[r2SCAN+U ΔSCF, scaled to measurement] Sr3Mg4ON4 (P2/m): estimated E_abs (Ce³⁺, lowest 4f→5d) = 1.82 eV